1. Co19 O32 Zn5 in R3m: r2SCAN+U electron effective mass in the ab plane 1.1 mₑ, m_e* along c 2.0 mₑ
2. Rb3Y3HfSe8 in R-3m: r2SCAN+rVV10 electron effective mass in the ab plane 0.49 mₑ, m_e* along c 1.5 mₑ
3. As4 Ca3 Si2 in C2/c: r2SCAN electron effective mass m_e* along the b direction 0.24 mₑ, electron mass 7° off the a-axis 0.44 mₑ, electron effective mass at 7° from c* 3.9 mₑ
4. tetragonal PTO in P4mm: r2SCAN electron effective mass in the ab plane 0.69 mₑ
5. Ca7 Cr2 Mn6 O23 Sr1 in P1: r2SCAN+U electron effective mass along a 0.71 mₑ, m_e* along c 1.7 mₑ, electron effective mass m_e* along the b direction 8.1 mₑ
6. Cu3In3SiSe8 in P-4: r2SCAN+rVV10 electron effective mass in the ab plane 0.11 mₑ, m_e* along c 0.18 mₑ
7. ScSe2 in C2/m: r2SCAN electron effective mass at 19° from c* 0.31 mₑ, electron effective mass m_e* along the b direction 0.58 mₑ, electron mass 19° off the a-axis 1.2 mₑ
8. B1 Cl2 H4 K1 Zn1 in P21/m: r2SCAN electron effective mass along an axis tilted 4 degrees from [10−1] 0.58 mₑ, electron effective mass m_e* along the b direction 0.60 mₑ, electron effective mass along an axis tilted 11 degrees from [101] 0.82 mₑ
9. Li1 Nb1 O8 P2 in C2/m: r2SCAN electron effective mass m_e* along the b direction 0.74 mₑ, electron effective mass along a 2.9 mₑ
10. C5H5NO4S in P212121: r2SCAN+rVV10 electron effective mass along a 6.8 mₑ, m_e* along c 29 mₑ, electron effective mass m_e* along the b direction 29 mₑ
11. As1 I3 S24 in R3m: r2SCAN+rVV10 electron effective mass in the ab plane 33 mₑ, m_e* along c 1.6 mₑ
12. Ag1 F4 Li1 O4 V2 in P2/c: r2SCAN effective electron mass at 2° to the c direction 9.2 mₑ, electron effective mass m_e* along the b direction 33 mₑ